Simulation summary

1. O1 S1 Ti1 in P2_1/m: r²SCAN+rVV10 energy of formation -2.35 eV/atom
2. Im-3m V(110) on C2/m In2Si2O7(110): r²SCAN+rVV10 (remark: this method failed a lab check: work of separation) work of separation 3.03 J/m²
3. PtSn2 on ZnTe(001): r²SCAN with HSE06 band edges (remark: this method failed its lab check) electron barrier 1.29 eV, hole barrier 0.67 eV
4. Au-In-Al compound Au2In3Al in P-4m2: r2SCAN interband ε2 (3 eV) 11, interband ε2 (5 eV) 3.7
5. Pt-Cu compound Pt7Cu2 in P-31m: r2SCAN shear modulus 80 GPa, Young's modulus 217 GPa
6. Zn2Si2SbAs3 in C2, As vacancy, site 4c at 0.25 0.27 0.74: r²SCAN with HSE06 band edges (remark: further charges may be stable) transition level above valence band (+1/-1) 0.43 eV, transition level below conduction band (+1/-1) 0.95 eV, transition level above valence band (-1/-2) 1.03 eV, transition level below conduction band (-1/-2) 0.35 eV
7. As4 Be1 Cd1 Ge2 in I-4: r2SCAN volume 22.5 Å³/atom
8. Ba2Pd3AuSb4 (barium palladium gold antimonide) in P-4m2: r²SCAN+rVV10 states at the Fermi level 0.47 per eV per atom